Calculated properties

Calculations on AlPbO3 [P-31m] with DFT-PBEsol yield a unit cell volume (Z = 2) of 149.8 Å³ and a volume per atom of 14.98 Å³.

Calculations on fergusonite yttrium orthotantalate [No. 15] with DFT-HSE06 yield a unit cell volume of 293.3 Å³, a number of formula units Z of 4 and a volume per atom of 12.22 Å³.

Calculations on Ca2ThN2 (calcium thorium nitride) [No. 166] with r2SCAN+rVV10 yield a unit cell volume (hexagonal axes, Z = 3) of 314.8 Å³.

With DFT-PBEsol, we obtain for wurtzite GaAs [P63mc] a unit cell volume (4 atoms) of 90.65 Å³.

Calculations on K3Fe4O8 (potassium iron oxide) [No. 81] with r2SCAN+U yield a unit cell volume of 244.6 Å³ and a number of atoms in the cell of 15.

Calculations on the Hf-Mn-Au compound HfMnAu4 [No. 12] with PET-OMat-S (machine-learned potential) yield a unit cell volume (Z = 2) of 213.9 Å³.

With PET-MAD-S 1.6 (machine-learned potential), we obtain for Pb3Si5 [Pmm2] a unit cell volume of 216.3 Å³ and a number of atoms in the cell of 8.

With GFN1-xTB (tight binding), we obtain for β-elemental tin [No. 141] a unit cell volume (4 atoms) of 88.95 Å³.